Within r²SCAN+rVV10, Al2InPd2 in C2/m, no. 12 is found to have a volume of the unit cell (Z = 2) of 172.8 Å³.

Within DFT (r2SCAN), BiCa2HfO6 in C2/m, no. 12 is found to have a conventional cell volume of 276.4 Å³ and a number of atoms in the cell of 20.